First-principles data

| compound | space group | system | theory | remark | result |
|---|---|---|---|---|---|
| Zr2AlSi3 | Amm2, no. 38 | - | r2SCAN | - | unscreened free-electron (Drude) plasma energy 3.52 eV; minimum unscreened plasma energy over polarizations 2.63 eV; position of the lowest plasmon resonance 17.79 eV; percentage of solar radiation absorbed by an opaque slab 47 %; visible transmittance T_vis at a film thickness of 10 nm 21 %; spectral extent of optical hyperbolicity 0.00 eV |
| enargite-type copper selenophosphate | - | cadmium-on-copper substitution (CdCu) (site 1 of 2), substitution level 1/12 | BEEF-vdW | doubtful: it includes the strain energy of another functional's geometry | substitutional energy 0.02 eV |
| Pr3OsI3 | P21/m | - | r2SCAN+rVV10 | 4f levels left out | theoretical smallest direct gap 0.33 eV; theoretical band gap in the presence of spin-orbit coupling 0.20 eV; theoretical Eg^dir (with SOC) 0.28 eV |
| Ca3AuSi3 | C2/m | - | r2SCAN | - | occupation n_5d per Au atom 9.7; occupied Au 5d band center relative to the Fermi level -5.28 eV; occupation n_3p per Si atom 3.6; occupied Si 3p band center relative to the Fermi level -2.60 eV |